r2SCAN meta-GGA predicts that Al1 Cu1 (P6/mmm) (+2.4% uniaxial strain along [1-100]) (remark: doubtful: the k-mesh, or the interpolation on it, may be too coarse) has a lattice constant c of 4.135 Å.

r2SCAN meta-GGA predicts that wurtzite InN (-4.5% biaxial strain in the (10-10) plane) has a lattice constant c of 5.470 Å, a density ρ of 7.191 g/cm3, an average distance from each atom to its closest neighbor of 2.134 Å, a distance from indium to the closest atom in its first coordination shell of 2.134 Å, a distance from indium to the furthest atom in its first coordination sphere of 2.141 Å and a strain component in the direction normal to (101̄0) of 4.282 %. As measured, unstrained InN (P63mc) has a = 3.548, c = 5.703 Å. As measured, unstrained InN (wurtzite, P63mc) has a density of 6810 kg/m³ (300 K).

r2SCAN meta-GGA predicts that CaMnRhP2 (I-4m2) (-0.5% uniaxial strain along [100]) has a lattice constant c of 9.888 Å, a density ρ of 5.605 g/cm3, an average distance from each atom to its closest neighbor of 2.439 Å, a distance from manganese to the closest atom in its first coordination shell of 2.276 Å, a distance from manganese to the furthest atom in its first coordination sphere of 2.285 Å and an avg. transverse strain εT of 0.169 %.